Formula; Space group; Method; Result
Sc2AuCu; Fm-3m; SevenNet-l3i5 (machine-learned potential); "cell volume V 298.3 Å³; number of formula units Z 4"
Ca2Zn6Si3; P-62m; r2SCAN; "cell volume V (Z = 1) 197.6 Å³; volume per atom 17.96 Å³"
ordered Sr0.75Ca0.25Mg2; P3m1; PBE; "unit cell volume 367.0 Å³; number of atoms in the cell 12; volume per atom 30.58 Å³"
WRhPd6; P4/mmm; PBEsol; "cell volume 115.9 Å³; number of formula units Z 1"
Tl2CrPaS4; P2/m; r2SCAN; "cell volume 196.0 Å³; number of atoms in the cell 8"
hexagonal diamond Si; P6_3/mmc; SCC-DFTB (tight binding); "cell volume 81.47 Å³; number of atoms in the cell 4"
Mo3Be2; P4/mbm; r2SCAN; "unit cell volume 124.0 Å³; number of atoms in the cell 10"
Ti3Sb2; Pnma; r2SCAN; volume of the unit cell (Z = 4) 401.4 Å³
KLaSn2O6; Pmm2; MACE-MPA-0 (machine-learned potential); cell volume V (10 atoms) 138.2 Å³
Hf4PtAg; P4/mmm; PBEsol; "cell volume 116.6 Å³; number of atoms in the cell 6; volume per atom 19.44 Å³"
BaSiF6; R-3; vdW-DF3-opt1; "conventional cell volume (hexagonal axes) 319.8 Å³; number of formula units Z 3"
Rb3LiMgCl6; R-3c; r2SCAN+rVV10; "volume of the unit cell (hexagonal axes) 1764 Å³; number of formula units Z 6; volume per atom 26.72 Å³"
LiRaF3; Pm-3m; r2SCAN0; unit cell volume (Z = 1) 66.60 Å³
Sr3AsP; C2/c; r2SCAN+rVV10; "volume of the unit cell (40 atoms) 1372 Å³; volume per atom 34.30 Å³"
Cs2MgBr4; I4/mmm; r2SCAN; "conventional cell volume (14 atoms) 519.3 Å³; volume per atom 37.09 Å³"
Hg2SeBr2; I-4m2; r2SCAN+D4; "unit cell volume 320.2 Å³; number of formula units Z 2"